{"compound": "Cu2Pt4Pd3", "space_group": "C2/m, no. 12", "method": "DFT-r2SCAN", "net spin moment (with spin-orbit coupling) [μB per formula unit]": 0.00}
{"compound": "Pu2ScCaO8", "space_group": "P2, no. 3", "method": "r2SCAN+U", "net spin moment (with spin-orbit coupling) [μB per formula unit]": 4.78}
{"compound": "Mn2H2I7", "space_group": "P1", "method": "r2SCAN+U+rVV10", "net spin moment (with spin-orbit coupling) [μB per formula unit]": 9.09}
{"compound": "SnFe3Li2O8", "space_group": "Cc, no. 9", "method": "r2SCAN+U", "net spin moment (with spin-orbit coupling) [μB per formula unit]": 4.00}
{"compound": "Ce2Np2N7", "space_group": "Fd-3m", "method": "DFT-r2SCAN", "net spin moment (with spin-orbit coupling) [μB per formula unit]": 0.92}
{"compound": "Np3CdRb2O12", "space_group": "C2/c, no. 15", "method": "DFT-r2SCAN", "net spin moment (with spin-orbit coupling) [μB per formula unit]": 0.93}
{"compound": "IrY3Ca", "space_group": "P21/m, no. 11", "method": "DFT-r2SCAN", "net spin moment (with spin-orbit coupling) [μB per formula unit]": 0.49}
{"compound": "La5Pt2In", "space_group": "I4/mcm", "method": "DFT-r2SCAN", "net spin moment (with spin-orbit coupling) [μB per formula unit]": 0.35}